Crystal	Space group	System	Functional	Rigidity modulus [GPa]	Modulus of elasticity [GPa]
HfNb2Sn	No. 131	-	PBE	36	100
YCdSn	P63/mmc	-	r2SCAN	35	89
TmMgAg	No. 189	-	PBE	17	47
YFe2Si2	I4/mmm	no spin	r2SCAN	94	233